Calculated properties

Na2Sr5Cl12 (C2/m) | r²SCAN+rVV10 shifted to the HSE06 gap | onset of direct absorption at 1 per μm: 6.34 eV | theoretical onset above band gap: 0.26 eV | onset of direct absorption at 10 per μm: 7.39 eV | direct absorption at 589 nm: 0.00 per μm | efficiency of an ideal solar cell 0.5 μm thick by direct absorption: 0.0 %
C15 NbCr2 (Fd-3m) | HSE06 (remark: without LO-TO splitting) | highest zone-center phonon frequency: 412 cm-1
CoV2Se4(4 0 -1) surface (C2/m), Co0.5Se0.5 (out of CoSe2) termination above a half layer of V, a half layer of Se, a half layer of Se, a half layer of V, Co0.5Se1.5 (out of CoSe2) and V, from the bulk band edges | HSE06 | surface electron affinity: 4.07 eV
cubic PtSn2 (110) deposited on cubic TaN (100) | r²SCAN+rVV10 | work of separation: 1.62 J/m² | shortest distance across: 2.64 Å | contact potential: 1.49 eV
IrNi2Ge (P4/mmm), Ru substituting for Ir, 1 in 8 | MS0 | density of states within about 0.4 eV of the Fermi level: 0.733 states/eV per atom
CuGa2 (Fm-3m) | r2SCAN | net magnetic moment: 0.00 μB/atom
Ca3ZrSi2O9 (P21/c), interstitial H | HSE06 (remark: further charges may be stable) | transition level above valence band (+1/-1): 4.30 eV | transition level below conduction band (+1/-1): 2.03 eV
Cu3Ag2In8 (Cmmm) | r2SCAN | unscreened plasma energy of free electrons: 6.73 eV | least unscreened plasma energy over polarisations: 6.32 eV | lowest plasmon: 11.36 eV | plasmonic quality −ε1/ε2 at 633 nm: 1.2 | sunlight absorbed by an opaque piece: 19 % | daylight through a 10 nm film: 16 %
Ba3In4Sn4 (Immm) | r2SCAN | absorption of a small sphere in water (400 to 700 nm): 14 μm²/μm³ | absorption of a small sphere in water (700 to 1350 nm): 4.9 μm²/μm³
Sc2Rh3Ga (R-3m) | r²SCAN, from the Fermi surface | mean plasma frequency: 3.99 eV
M'-YTaO4 | G0W0+BSE | binding energy of the lowest direct exciton: 1.147 eV | energy of the lowest bright exciton: 5.683 eV | onset of strong absorption (10 per μm): 5.603 eV | reflectance at 589 nm: 13.49 % | refractive index at 589 nm: 2.161
NiSn(BO3)2 (R-3), 600 K | r²SCAN+U | cubic forces at classical thermal displacements percent of harmonic: 17 | four phonon percent of heat carrying phonons scattering: 8 | tunnelling percent of conductivity: 5
VIr3 contact on InGaAs2 (110) | r²SCAN with HSE06 band edges (remark: this method failed its lab check) | electron barrier: -0.05 eV | hole barrier: 0.57 eV
CaCuZn2 (Cmcm) | r2SCAN | bulk modulus: 48 GPa
CaSn2O3 (Pnma), scheme: MBD-FI, parts: layers | HSE06+MBD-FI (on r²SCAN+rVV10's structures) | exfoliation energy in HSE06+MBD-FI: 33.1 meV/Å²
Cs11O3Te2 (R-3c) | r²SCAN+rVV10 | density: 3.99 g/cm³ | energy above competing phases: 95 meV/atom | cohesive energy: 2.47 eV/atom | states at Fermi level: 0.18 per eV per atom
VNi4Ru (Cmcm) | r2SCAN | field gradient Vzz (V): -0.62 ×10²¹ V/m² | field gradient's asymmetry (V): 0.30 | quadrupole coupling size (V): 0.780 MHz | highest NQR line (V): 0.166 MHz | field gradient Vzz (Ru): 3.82 ×10²¹ V/m² | field gradient's asymmetry (Ru): 0.19
P4/nmm BaHfN2(001) on F-43m InP(100) | r²SCAN+rVV10 | shortest distance across: 1.72 Å | interface dipole: -4.81 eV
CoNi9Al2 (P-1) | r2SCAN | formation energy: -0.21 eV/atom
a-O0.6667Zr0.1667Si0.1667, holes trapped by the film itself, site average | HSE06 (remark: this method failed its lab check; a learned potential made the glass) | transition level above valence band (+2/+1): 1.20 eV | transition level below conduction band (+2/+1): 4.37 eV | transition level above valence band (+1/0): 0.85 eV | transition level below conduction band (+1/0): 4.71 eV | transition level above valence band (+2/0): 1.02 eV | transition level below conduction band (+2/0): 4.54 eV
PtIr5S8 (F-43m) | r2SCAN | volume: 17.1 Å³/atom
BaSb2O6 (P-31m) | r2SCAN | rms displacement at 298 K (Ba, c): 0.079 Å | rms displacement at 298 K (Ba, perpendicular to c): 0.102 Å | rms displacement at 298 K (Sb, c): 0.081 Å | rms displacement at 298 K (Sb, perpendicular to c): 0.062 Å | rms displacement at 298 K (O, c): 0.097 Å | rms displacement at 298 K (O, perpendicular to c): 0.089 Å
Sr2ZnSbP (P2_1/m), lithium-on-zinc substitution (Li_Zn) | DD-RSH-CAM | transition level above valence band (0/-1): 0.01 eV | transition level below conduction band (0/-1): 1.12 eV
Sc3AsS2 (Immm) | r²SCAN with the coupling to phonons | Sommerfeld coefficient γ in r2SCAN, with any correction for spin-orbit coupling: 9.04 mJ/(mol K²)